ZrNi4Ge2 [P4_2/mnm] was studied in r²SCAN, where its abs. cross section per particle volume (small sphere in water, 400–700 nm) equals 20 μm²/μm³ and its abs. cross section per particle volume (small sphere in water, 700–1350 nm) equals 4.7 μm²/μm³.

When CsSmSiS4 (orthorhombic) is measured, the density is 3.814 g/cm³ (single crystal, X-ray density). CsSmSiS4 [P2_12_12_1] was studied in r²SCAN, where its D_calc equals 3.75 g/cm³ and its signed distance to the hull of all other phases (positive above) equals -54 meV/atom.

Sn6SiO8 [F-43m] was studied in r²SCAN, where its me* equals 0.50 m_e.

Within r2SCAN+rVV10, Rb2GeTeSeS [C2/m] is found to have a Bader volume averaged over Rb sites of 29.8 Å3, a Bader volume averaged over Ge sites of 16.3 Å3, a Bader volume averaged over Te sites of 52.5 Å3, a Bader volume averaged over Se sites of 44.3 Å3 and a Bader volume averaged over S sites of 34.6 Å3.

CsBaCrCl6 [P312] was studied in r2SCAN+U+rVV10 shifted to the HSE06 gap, where its index of refraction at 589 nm for light polarized perpendicular to the c-axis equals 1.68 and its refractive index nc at 589 nm equals 1.66.

Within r2SCAN+rVV10, Rb2GeSe3 [P-1] is found to have a Vzz(Ge) of -7.98 ×10²¹ V/m², a germanium electric field gradient (EFG) asymmetry parameter of 0.79, a Ge NQCC (absolute value) of 37.8 MHz and a highest nuclear quadrupole resonance frequency of germanium of 5.97 MHz.

Within r²SCAN, Na2InPuF8 [Pmmm] is found to have a hole effective mass along the a axis of 14 m_e.

BaMgCoGa2 [P4/mmm] was studied in r²SCAN, where its logarithmic derivative of the magnetic moment with respect to volume equals 2.30 and its inverse volume compressibility equals 58.9 GPa.

The point defect N_{O} in MgMoTeO6 [P2_12_12] (Wyckoff 4c, x = 0.23, y = 0.17, z = 0.21) was studied in r2SCAN+rVV10 with HSE06 band edges (remark: further charges may be stable), where its luminescence band width at 300 K for capture of an electron by the defect with charge 0 equals 0.59 eV.

Mn6O7F5 [Cm] was studied in r2SCAN+U, where its distance between the nearest manganese and oxygen atoms equals 1.80 Å and its distance between the nearest manganese and fluorine atoms equals 1.85 Å.

HfP2S6 [R3] was studied in r2SCAN+rVV10, where its D_calc equals 3.43 g/cm³ and its cohesive energy equals 4.37 eV per atom.

Within r²SCAN, Ga2SeS2 [Cc] is found to have a theoretical Eg of 2.1 eV.

Within HISS, the (110) surface of ZrPdIn2 [P4/mmm] (4.5 Å film) (remark: doubtful: it includes the strain energy of another functional's geometry) is found to have a γ_surf of 1.3 J/m2.

Th2BI2 [R-3m] was studied in rev-vdW-DF2, where its mean atomic volume equals 31 Å3/atom.

Within PET-OMAD-S (machine-learned potential), SrGaSb [P3m1] is found to have a lowest optical phonon frequency at Γ (imaginary shown as negative) of 112.1 cm-1, an isotropic average of the lattice thermal conductivity tensor at 300 K of 4.181 W/(m·K), a κL (⊥ c, 300 K) of 4.579 W/(m·K), a lattice thermal conductivity parallel to c (300 K) of 3.386 W/(m·K) and a mean phonon thermal conductivity κph at 300 K, excluding phonon-isotope scattering of 4.201 W/(m·K).

The (100) surface of α-NbO2 (outermost layer O, subsurface O and Nb, from the bulk band edges) was studied in r²SCAN, where its surface ionization potential equals 4.4 eV.

Within r²SCAN, Li7NbO6 [R3] (remark: without LO-TO splitting) is found to have a highest Γ-point phonon frequency of 738 cm-1.

Within r2SCAN shifted to the HSE06 gap, La4Ti3O12 [R-3] is found to have a RI (long-wavelength limit) of 2.24, an electronic contribution to the dielectric constant of 5.02, a refractive index at 589 nm of 2.30, a birefringence in the long-wavelength limit of 0.118, an optical anisotropy Δn (589 nm) of 0.128 and an Abbe number of 27.

CaPtZn11 [C2/m] was studied in r²SCAN, where its mean Bader charge on calcium atoms equals 1.38 e, its mean Bader charge on platinum atoms equals -1.27 e and its mean Bader charge on zinc atoms equals -0.01 e.

Within r²SCAN, LaMn3AlN4 [P4/mmm] is found to have a mean atomic volume of 11 Å3/atom.

Within r²SCAN, Cr3IrN [Pm-3m] is found to have a stiffness coefficient c11 of 405 GPa, a stiffness coefficient c12 of 89.2 GPa and a stiffness coefficient c44 of 131 GPa.

R-3c AlF3(10-14) on P213 RuSi(110) was studied in r2SCAN+rVV10 with HSE06 band edges, where its valence-band offset (film minus the substrate) equals -7.25 eV and its conduction-band offset (film minus the substrate) equals 2.80 eV.

Within r²SCAN, Sc3S4 [Pm-3m] is found to have a ΔHf of -2.1 eV per atom.

NaBiMgSe3 [P2_1/m] was studied in r2SCAN+rVV10, where its mean atomic volume equals 24 Å3/atom.